{"formula": "Ti2NbFe", "sg": "Cmmm", "xc": "PET-OMat-S (machine-learned potential)", "V/N [Å3/atom]": 15.3}